First-principles data

Cd3Y4Fe2 (No. 10) was studied in DFT-r2SCAN, where its conventional cell volume (Z = 1) equals 210.6 Å³ and its volume per atom equals 23.40 Å³. KRbH2F4 (No. 97) was studied in DFT-PBEsol, where its conventional cell volume (16 atoms) equals 231.4 Å³ and its volume per atom equals 14.47 Å³. Within r2SCAN+rVV10, SbNS2Cl6 (No. 71) is found to have a conventional cell volume of 504.0 Å³, a number of atoms in the cell of 20 and a volume per atom of 25.20 Å³. K2YO6I (No. 225) was studied in DFT-PBEsol, where its conventional cell volume equals 554.1 Å³ and its number of formula units Z equals 4. Within DFT-HSE06, Ba4ZrN4 (No. 2) is found to have a conventional cell volume (Z = 2) of 404.3 Å³. Within DFT-PBE, InCu2Sb (No. 187) is found to have a conventional cell volume of 76.95 Å³ and a number of formula units Z of 1. Ni2ZrGa (No. 166) was studied in DFT-r2SCAN, where its conventional cell volume (hexagonal axes, Z = 3) equals 168.0 Å³ and its volume per atom equals 14.00 Å³. Within PET-OMat-S (machine-learned potential), MgSc3Pt2 (No. 123) is found to have a conventional cell volume of 117.0 Å³ and a number of formula units Z of 1. Within PET-OMat-S (machine-learned potential), Co3PtSi8 (Pm-3m) is found to have a conventional cell volume of 163.8 Å³, a number of formula units Z of 1 and a volume per atom of 13.65 Å³. Within DFT-PBEsol, MgBi4O8 (P-1) is found to have a conventional cell volume (13 atoms) of 196.5 Å³. FeCo2NiB2 (Cm) was studied in PET-OMat-S (machine-learned potential), where its conventional cell volume (12 atoms) equals 105.2 Å³ and its volume per atom equals 8.767 Å³. Within DFT-r2SCAN, BaCu2 (No. 141) is found to have a conventional cell volume of 293.0 Å³, a number of atoms in the cell of 12 and a volume per atom of 24.42 Å³. FrCm2Cl8 (No. 65) was studied in r2SCAN+rVV10, where its conventional cell volume (22 atoms) equals 621.5 Å³. Cd4MnTe5 (No. 82) was studied in DFT-r2SCAN, where its conventional cell volume equals 689.8 Å³ and its number of formula units Z equals 2. Within DFT-PBEsol, Cr4Al (No. 12) (remark: doubtful: it relaxed to a cell whose proportions differ from the given one's by over 8%) is found to have a conventional cell volume of 116.6 Å³, a number of formula units Z of 2 and a volume per atom of 11.66 Å³. Within DFT-PBEsol, GeSn2 (I-4m2) is found to have a conventional cell volume (12 atoms) of 370.1 Å³ and a volume per atom of 30.84 Å³. MnAg (Pm-3m) was studied in DFT-r2SCAN (remark: not the ground state), where its conventional cell volume (Z = 1) equals 33.34 Å³ and its volume per atom equals 16.67 Å³. Within DFT-r2SCAN, BaIrAl4 (No. 51) is found to have a conventional cell volume (12 atoms) of 259.7 Å³ and a volume per atom of 21.64 Å³. Within SevenNet-l3i5 (machine-learned potential), Y2ZnAl (No. 123) is found to have a conventional cell volume of 93.07 Å³, a number of atoms in the cell of 4 and a volume per atom of 23.27 Å³. Within PET-OMat-S (machine-learned potential), In3AlSb4 (R-3m) is found to have a conventional cell volume (hexagonal axes) of 665.4 Å³, a number of formula units Z of 3 and a volume per atom of 27.72 Å³. Within r2SCAN+U, FeCmO3 (No. 62) is found to have a conventional cell volume (20 atoms) of 236.8 Å³. MnPtF6 (No. 148) was studied in DFT-HSE06, where its conventional cell volume (hexagonal axes, 24 atoms) equals 343.0 Å³ and its volume per atom equals 14.29 Å³. WSnS4 (No. 187) was studied in optB88-vdW, where its conventional cell volume (6 atoms) equals 123.7 Å³ and its volume per atom equals 20.62 Å³. alpha-quartz silicon(IV) oxide (No. 154) was studied in MACE-MPA-0+D3(BJ) (machine-learned potential), where its conventional cell volume (Z = 3) equals 113.8 Å³. Within MACE-MPA-0 (machine-learned potential), NaCrO2 (sodium chromium oxide) (No. 12) is found to have a conventional cell volume of 87.04 Å³, a number of formula units Z of 2 and a volume per atom of 10.88 Å³. K5Nb(CN)8 (No. 82) was studied in DFT-r2SCAN, where its conventional cell volume (Z = 2) equals 768.7 Å³. Within r2SCAN0, WCl4 (C2/m) is found to have a conventional cell volume (Z = 4) of 496.4 Å³. cotunnite plumbous chloride was studied in PET-OMAD-S (machine-learned potential), where its conventional cell volume equals 312.7 Å³, its number of formula units Z equals 4 and its volume per atom equals 26.06 Å³. Within DFT-PBEsol, Ti3Cu4 (I4/mmm) is found to have a conventional cell volume (Z = 2) of 188.1 Å³. WFe2Be (No. 225) was studied in DFT-PBEsol, where its conventional cell volume equals 175.4 Å³ and its number of atoms in the cell equals 16. Ru2RhAl3 (P-3m1) was studied in PET-OMat-S (machine-learned potential), where its conventional cell volume (6 atoms) equals 81.07 Å³. Within DFT-r2SCAN, Sr3Ag4Au4 (Immm) is found to have a conventional cell volume of 539.9 Å³ and a number of atoms in the cell of 22.